| Formula | Space group | Case | Method | Remark | Result | measured |
|---|---|---|---|---|---|---|
| SnPd₂Ca₂ | No. 71 | - | GGA-PBEsol | - | bulk modulus 71 GPa | - |
| CoMoTa | No. 107 | - | GGA-PBEsol | - | density of states within about 0.2 eV of the Fermi level 1.276 states/eV per atom; mean Fermi velocity 2.758 10⁵ m/s; spin polarisation near the Fermi level -4.25 %; shear modulus (Hill average) 46.81 GPa; Young's modulus (Hill average) 131.4 GPa; largest spin moment on one atom 1.113 μB | - |
| Ba2InO3F | P4/nmm | +1% biaxial strain in the (001) plane | r²SCAN | - | strain normal to the (001) plane -0.941 % | - |
| Li₄SiO₄ | No. 63 | - | r²SCAN | - | shear modulus 59.8 GPa; Young's modulus 149 GPa; Poisson ratio 0.25; density 2.48 g/cm³; hydrostatic bulk modulus 97.9 GPa; universal anisotropy index 0.04 | Li4SiO4 (P21/m): Young's modulus = 138 GPa (ceramic), Poisson's ratio = 0.24 (polycrystal, 293 K, 10% porosity), density = 2.33 g/cm³ |
| In(IO₃)₂(OH)·H₂O | No. 2 | - | r2SCAN+rVV10 and r2SCAN | - | electron Frohlich coupling 3.75; electron polaron binding 178 meV; electron polaron mass 3.2 m_e; mean longitudinal polar phonon 45 meV | - |
| CuAs₃O₈ | No. 12 | - | r2SCAN+SOC | The undoped crystal's own electrons and holes change the coefficient by 10 μV/K or more up to 10²⁰ per cm³ at 300 K, up to 10²¹ at 600 K and up to 10²¹ at 900 K, and the second set's often at heavier doping and lower temperature too. Those values, of which some even have their sign reversed, hang on the gap, and on giving electrons and holes the same relaxation time. r2SCAN usually makes a gap too narrow. HSE06 gives these bands a gap of 0.96 eV; The holes are so heavy that they may hop rather than move in bands, which the calculation assumes | undoped Seebeck coefficient with scattering by density of states (300 K) -233 μV/K; undoped Seebeck coefficient with scattering by density of states (600 K) -165 μV/K; undoped Seebeck coefficient with scattering by density of states (900 K) -136 μV/K | - |
| VNi4Pd2 | P1 | - | r²SCAN | - | plasma frequency 2.12 eV; rms Fermi velocity 1.45 ×10⁵ m/s; resistivity times mean free path 18.7 ×10⁻¹⁶ Ω m²; lowest plasma frequency 1.81 eV; highest plasma frequency 2.52 eV; resistivity times mean free path along best axis 15.0 ×10⁻¹⁶ Ω m² | - |
| ScSi (111)/CdCN₂ (01-12) interface | - | - | r2SCAN+rVV10 | this method failed a lab check: work of separation | work of separation 1.18 J/m² | - |